Within PBEsol+DMFT at 600 K with a fixed double counting, paramagnetic, VMn2B4 (Immm) is found to have an E_g (DMFT, paramagnetic) of 0.0 eV, a largest equal-time local moment along one axis in DMFT of 2.37 μB and a maximum single-axis long-lived local moment of the paramagnetic phase from DMFT of 1.50 μB.
Ir₄Mn (I4/m, no. 87) (double counting: following, kelvin: 600) was studied in r2SCAN+DMFT at 600 K, paramagnetic, where its E_g (DMFT, paramagnetic) equals 0.0 eV and its largest equal-time local moment along one axis in DMFT equals 3.23 μB.
Within PBEsol+DMFT at 600 K with U = 4.2 eV and J = 0.64 eV, paramagnetic, MgMo2O4 (Fd-3m) (u: 4.2, j: 0.64, double counting: following, bands: pbesol, kelvin: 600) is found to have an E_g (DMFT, paramagnetic) of 1.17 eV, a maximum single-axis long-lived local moment of the paramagnetic phase from DMFT of 2.65 μB and a largest equal-time local moment along one axis in DMFT of 2.85 μB.
Ga₃OsY₂ (Cm, no. 8) (double counting: fixed, bands: r2scan, kelvin: 600) was studied in r2SCAN+DMFT at 600 K with a fixed double counting, paramagnetic, where its E_g (DMFT, paramagnetic) equals 0.0 eV, its DMFT quasiparticle mass enhancement m*/m_b equals 1.05, its DMFT-calculated electronic heat capacity coefficient per f.u. equals 8.5 mJ/(mol K²), its maximum single-axis long-lived local moment of the paramagnetic phase from DMFT equals 0.08 μB and its largest equal-time local moment along one axis in DMFT equals 1.54 μB.
Within PBEsol+DMFT at 600 K with a fixed double counting, paramagnetic, NiY₄Ge₈ (Pmm2, no. 25) is found to have an E_g (DMFT, paramagnetic) of 0.0 eV, a DMFT quasiparticle mass enhancement m*/m_b of 1.03, a DMFT-calculated electronic heat capacity coefficient per f.u. of 12.0 mJ/(mol K²), an instantaneous local moment (DFT+DMFT) of 0.984 μB and a DMFT persistent local moment of 0.06 μB.
Within r2SCAN+DMFT at 600 K with a fixed double counting, paramagnetic, Fe₄ZrP₂ (P4₂/mnm, no. 136) (double counting: fixed, kelvin: 600) is found to have an E_g (DMFT, paramagnetic) of 0.0 eV.
Within PBEsol+DMFT at 600 K with a fixed double counting, paramagnetic, Mn2Al3Si2 (I4/mmm) (double counting: fixed, bands: pbesol, kelvin: 600) is found to have an E_g (DMFT, paramagnetic) of 0.0 eV, a DMFT quasiparticle mass enhancement m*/m_b of 1.27, a DMFT-calculated electronic heat capacity coefficient per f.u. of 7.4 mJ/(mol K²), a maximum single-axis long-lived local moment of the paramagnetic phase from DMFT of 0.20 μB and a largest equal-time local moment along one axis in DMFT of 1.80 μB.
Within r2SCAN+DMFT at 600 K with a fixed double counting, paramagnetic, FeAl3C3 (R3m) (double counting: fixed, bands: r2scan, kelvin: 600) is found to have an E_g (DMFT, paramagnetic) of 0.0 eV, a DMFT quasiparticle mass enhancement m*/m_b of 1.31, a DMFT-calculated electronic heat capacity coefficient per f.u. of 2.0 mJ/(mol K²), a maximum single-axis long-lived local moment of the paramagnetic phase from DMFT of 0.18 μB and a largest equal-time local moment along one axis in DMFT of 1.72 μB.
AlMnFe₂ (I4/mmm, no. 139) was studied in PBEsol+DMFT at 600 K with a fixed double counting, paramagnetic, where its E_g (DMFT, paramagnetic) equals 0.0 eV, its largest equal-time local moment along one axis in DMFT equals 3.08 μB and its DMFT persistent local moment equals 2.68 μB.
Fe2CoNi3B3 (Fmmm) (double counting: fixed, bands: r2scan, kelvin: 600) was studied in r2SCAN+DMFT at 600 K with a fixed double counting, paramagnetic, where its E_g (DMFT, paramagnetic) equals 0.0 eV, its maximum single-axis long-lived local moment of the paramagnetic phase from DMFT equals 0.92 μB and its largest equal-time local moment along one axis in DMFT equals 1.95 μB.
Within PBEsol+DMFT at 600 K with a fixed double counting, paramagnetic, V₉AgY₂S₁₈ (C2/m, no. 12) (double counting: fixed, bands: pbesol, kelvin: 600) is found to have an E_g (DMFT, paramagnetic) of 0.0 eV, a DMFT quasiparticle mass enhancement m*/m_b of 3.02, a DMFT-calculated electronic heat capacity coefficient per f.u. of 307.2 mJ/(mol K²), a maximum single-axis long-lived local moment of the paramagnetic phase from DMFT of 1.95 μB and a largest equal-time local moment along one axis in DMFT of 2.41 μB.
NiFeZr₂ (Pmma, no. 51) (double counting: fixed, bands: pbesol, kelvin: 600) was studied in PBEsol+DMFT at 600 K with a fixed double counting, paramagnetic, where its E_g (DMFT, paramagnetic) equals 0.0 eV, its DMFT quasiparticle mass enhancement m*/m_b equals 1.45, its DMFT-calculated electronic heat capacity coefficient per f.u. equals 16.8 mJ/(mol K²), its maximum single-axis long-lived local moment of the paramagnetic phase from DMFT equals 0.70 μB and its largest equal-time local moment along one axis in DMFT equals 1.92 μB.
triclinic Al₁₁Mn₄ was studied in PBEsol+DMFT at 600 K with a fixed double counting, paramagnetic, where its E_g (DMFT, paramagnetic) equals 0.0 eV, its DMFT quasiparticle mass enhancement m*/m_b equals 2.97, its DMFT-calculated electronic heat capacity coefficient per f.u. equals 77.3 mJ/(mol K²), its largest equal-time local moment along one axis in DMFT equals 2.37 μB and its maximum single-axis long-lived local moment of the paramagnetic phase from DMFT equals 1.49 μB.
Co₇Mn (Fm3̄m, no. 225) was studied in PBEsol+DMFT at 600 K with a fixed double counting, paramagnetic, where its E_g (DMFT, paramagnetic) equals 0.0 eV, its largest equal-time local moment along one axis in DMFT equals 3.17 μB and its maximum single-axis long-lived local moment of the paramagnetic phase from DMFT equals 2.77 μB.
V₃CuSe₆ (P1̄, no. 2) (double counting: fixed, bands: r2scan, kelvin: 600) was studied in r2SCAN+DMFT at 600 K with a fixed double counting, paramagnetic, where its E_g (DMFT, paramagnetic) equals 0.0 eV, its maximum single-axis long-lived local moment of the paramagnetic phase from DMFT equals 1.26 μB and its largest equal-time local moment along one axis in DMFT equals 2.13 μB.
Within r2SCAN+DMFT at 600 K with a fixed double counting, paramagnetic, Cr2GaC (R-3m) (double counting: fixed, bands: r2scan, kelvin: 600) is found to have an E_g (DMFT, paramagnetic) of 0.0 eV, a maximum single-axis long-lived local moment of the paramagnetic phase from DMFT of 0.70 μB and a largest equal-time local moment along one axis in DMFT of 2.10 μB. In experiments on Cr2GaC (Cr2AlC type, P63/mmc), the band gap is 0 eV (a metal, no gap).